First-principles data

K4NiP2S8 (P-1, #2) / r2SCAN+rVV10 / conventional cell volume (15 atoms): 374.7 Å³ / volume per atom: 24.98 Å³
Cs2(N3)Br (P4/mbm, #127) / r2SCAN+rVV10 / volume of the conventional unit cell: 319.9 Å³ / number of atoms in the cell: 12 / volume per atom: 26.66 Å³
BaPdBi2O6 (R3, #146) / SevenNet-l3i5 (machine-learned potential) / unit-cell volume (hexagonal axes, 30 atoms): 511.6 Å³
scandium monoselenide (P63/mmc, #194) / DFT (r2SCAN) / volume of the conventional unit cell: 82.60 Å³ / number of atoms in the cell: 4
ReZn (Pm-3m, #221) / DFT (PBE) / conventional cell volume (2 atoms): 28.10 Å³
fcc cobalt / CHGNet 0.3.0 (machine-learned potential) / cell volume (4 atoms): 43.04 Å³ / volume per atom: 10.76 Å³
Nb4FeGe (P4/mcc, #124) / DFT (r2SCAN) / unit cell volume: 198.5 Å³ / number of formula units Z: 2
Rb2Ni3PbF12 (R-3m, #166) / PBE+U / cell volume V (hexagonal axes, Z = 3): 909.4 Å³ / volume per atom: 16.84 Å³